Simulation summary

According to v2-sregTM, Zr2Co2Sn(110) (Cmmm, orthorhombic) (film thickness 14.9 Å) has a density of states within about 0.2 eV of the Fermi energy of 0.906 states/eV per atom.

At the DFT-HSE06 level, Sc3Ir2In3 (P-62m) (on the lattice of Ti3Ir2In3) shows a density of states within about 0.2 eV of the Fermi energy of 0.558 states/eV per atom.